PBEsol gives CaHfN2 [P4/nmm, No. 129] an E_f of -1.48 eV/atom.
HSE06 gives Au2CaS4Si [I222, No. 23] an E_f of -0.85 eV/atom.
PBEsol+D3 predicts that BaBi2OSr3 [Immm, No. 71] has an E_f of -1.62 eV/atom.
RPA@r2SCAN gives Cu2NbO6V [R3, No. 146] an E_f of -1.90 eV/atom.
r²SCAN predicts that RhZn4 [I4/m, No. 87] has an E_f of -0.29 eV/atom.
MACE-MPA-0 (machine-learned potential) gives CoCu3Ni [R3m, No. 160] an E_f of 0.06 eV/atom.
r2SCAN+rVV10 gives Cs3PaPu3Se8 [R-3m, No. 166] an E_f of -1.80 eV/atom.
r2SCAN+U+rVV10 gives Cl6IrKNi [P312, No. 149] an E_f of -1.14 eV/atom.
r²SCAN gives Cs2IrO4Rb [I-4m2, No. 119] an E_f of -1.35 eV/atom.
r²SCAN predicts that Sc2PdZn5 [Cmcm] has an E_f of -0.40 eV/atom.
PBE+D3 predicts that spinel mercury chromium sulfide (remark: D3 may have made this false) has an E_f of -0.68 eV/atom.
SevenNet-l3i5 (machine-learned potential) predicts that BiMg2O6P [Cmcm, No. 63] has an E_f of -2.30 eV/atom.
r²SCAN predicts that YMgGa [P-62m] has an E_f of -0.58 eV/atom.
r²SCAN gives InGa3Sb2 [P-3m1] an E_f of 0.12 eV/atom.
r2SCAN+rVV10 predicts that BaCaSr2Te4 [P2/m, No. 10] has an E_f of -2.00 eV/atom.
r2SCAN+U gives Cu2Li2O12S3 [C2/c, No. 15] an E_f of -1.60 eV/atom.
r2SCAN+rVV10 predicts that SrLa5Te6 [C2/m] has an E_f of -1.86 eV/atom.
PBEsol gives TaAuGa2 [P4/mmm] an E_f of -0.21 eV/atom.
r2SCAN+rVV10 gives ClRbTe2U [P21/m, No. 11] an E_f of -1.46 eV/atom.
HSE06+D3 predicts that Sn11TeS24 [R-3] has an E_f of -0.46 eV/atom.
r2SCAN+rVV10 gives Ac3AsCsSbTe2 [P2/m, No. 10] an E_f of -1.68 eV/atom.
HSE06 gives Ga5P4As [R3m] (remark: doubtful: it includes the strain energy of another functional's geometry) an E_f of -0.50 eV/atom.
HSE06 gives GeLi2O6Te [R3, No. 146] an E_f of -1.62 eV/atom.
r2SCAN-L gives Au2SiSb [R3m] an E_f of 0.19 eV/atom.